Tl2CuS6 [C2/c, monoclinic] | r2SCAN+rVV10 | computed band gap with SOC 0.00 eV
ZrO1.75S0.25 [P21/c], random alloy | HSE06 hybrid DFT (remark: The cell didn't keep the structure that is given, since its atoms moved up to 1.0 Å from their sites, so its values are those of a distorted form) | computed band gap with SOC 3.57 eV
Ba5GaI5 [C2/m, monoclinic] | HSE06 hybrid DFT | computed band gap with SOC 0.00 eV
Ca2Ir2ZnGe3 [Cm, monoclinic] | r2SCAN meta-GGA | computed band gap with SOC 0.00 eV
Rh2IrZn [P4/mmm, tetragonal] | r2SCAN meta-GGA | computed band gap with SOC 0.00 eV
SrAgBi [P63/mmc, hexagonal] | HSE06 hybrid DFT | computed band gap with SOC 0.00 eV
Ca2RhAuN [P4/mmm] | r2SCAN meta-GGA | computed band gap with SOC 0.00 eV
CsTlPbBi2 [I-4m2, tetragonal] | HSE06 hybrid DFT | computed band gap with SOC 0.00 eV
BaIrO3 [P63/mmc] | HSE06 hybrid DFT | computed band gap with SOC 0.00 eV [measured: BaIrO3 (9R, C2/m): optical gap = 0.15 eV (single crystal, approximate, gap opening below the 180 K magnetic transition)]
Sc2Mg2CuAgAu2 [P-4m2, tetragonal] | r2SCAN meta-GGA | computed band gap with SOC 0.00 eV
NaRa4Bi3O12 [Im-3m, cubic] | HSE06 hybrid DFT | computed band gap with SOC 1.95 eV
Tl4SnSe3 [I4/mcm, tetragonal] | r2SCAN+rVV10 | computed band gap with SOC 0.07 eV
Sc4Ag3Sn [P4/mmm, tetragonal] | r2SCAN meta-GGA | computed band gap with SOC 0.00 eV
Mg16TiSn15As16P16 [C2, monoclinic] | HSEsol | computed band gap with SOC 1.70 eV | crystal density 3.97 g/cm3 | ΔE vs. competing phases 40 meV atom⁻¹
AuZn4Ga [Imma, orthorhombic] | r2SCAN meta-GGA | computed band gap with SOC 0.00 eV
Hg0.491Mg0.509S [F-43m, cubic], randomly substituted solid solution | HSE06 hybrid DFT | computed band gap with SOC 1.97 eV | computed band gap bowing parameter 2.00 eV
Au2BiSb [R-3m, rhombohedral] | r2SCAN+rVV10 | computed band gap with SOC 0.00 eV
Ga15AlAs12P4 [R3m, rhombohedral] | r2SCANh | computed band gap with SOC 1.81 eV | crystal density 4.95 g/cm3 | ΔE vs. competing phases 9 meV atom⁻¹
CaAuZn2 [Cmcm, orthorhombic] | r2SCAN meta-GGA | computed band gap with SOC 0.00 eV
Pd3Pt2Cu6 [R-3m, rhombohedral] | r2SCAN meta-GGA | computed band gap with SOC 0.00 eV
Sc2Te1.5Se1.5 [Fddd], random alloy | HSE06 hybrid DFT | computed band gap with SOC 0.62 eV | computed min. direct gap 0.87 eV | computed band gap bowing parameter 0.54 eV
FeNi2Pt6 [Fmmm, orthorhombic] | r2SCAN meta-GGA | computed band gap with SOC 0.00 eV
Li5PbGa3F18 [P321, trigonal] | HSE06 hybrid DFT | computed band gap with SOC 4.36 eV
Rh4SbAs3 [Pm, monoclinic] | r2SCAN meta-GGA | computed band gap with SOC 0.00 eV